PBEsol run on GaCoF₆ (R-3) finished: volume of the conventional unit cell (hexagonal axes, 24 atoms) = 285.5 Å³, volume per atom = 11.89 Å³
r²SCAN+rVV10 run on C15H8FNO2 (P-1) finished: volume of the conventional unit cell (Z = 2) = 521.1 Å³
PBEsol run on GeO₂ (Pa-3) finished: volume of the conventional unit cell = 104.6 Å³, number of formula units Z = 4, volume per atom = 8.719 Å³
PBEsol run on In₆P₄AsSb (P3m1) finished: volume of the conventional unit cell = 327.2 Å³, number of formula units Z = 1, volume per atom = 27.27 Å³